Calculated properties

r²SCAN+rVV10 gives CoSnGe [F4̄3m] a density of states within about 0.2 eV of the Fermi level of 0.492 states/eV per atom.

r²SCAN+U gives NiLaBaO₄ [I4mm] a site moments (Ni) of 1.25 μB.

r²SCAN+U gives V₂Co₂BaO₈ [I4₁/acd] (temperature: 600 K) a frequency below which heat is carried in 100 nm grains (50%) of 55 cm-1 and a frequency below which heat is carried in 100 nm grains (90%) of 264 cm-1.

HSE12s predicts that CoNiAlSi2 [Pm] (remark: doubtful: it includes the strain energy of another functional's geometry) has an energy relative to the P2/c order of 2.594 meV/atom.

r²SCAN predicts that ordered Hf₀.₇₅Ti₀.₂₅In [Pmna] has a states at the Fermi level per eV per atom of its element (Hf 5d) of 1.10, a states at the Fermi level per eV per atom of its element (Ti 3d) of 0.87, a states at the Fermi level per eV per atom of its element (In 5s) of 0.044 and a states at the Fermi level per eV per atom of its element (In 5p) of 0.23.

r²SCAN predicts that Ti₉ScN₉ [P1̄] has an elastic constant (C44) of 166 GPa, an elastic constant (C55) of 171 GPa, an elastic constant (C66) of 177 GPa, an elastic constant (C14) of -3.2 GPa, an elastic constant (C15) of -8.1 GPa and an elastic constant (C16) of 13.6 GPa.

r²SCAN predicts that CuCrTe₄ [P2/m] (+3% biaxial strain in (100), no Poisson relaxation) has a lowest optical phonon at the zone centre (negative if imaginary) of 48.37 cm⁻¹.

r²SCAN+rVV10 predicts that the LaCuOS(102)/AgLaOS(102) interface has a work of separation of 1.73 J/m², a shortest distance across of 2.36 Å and an interface dipole of -0.0491 eV.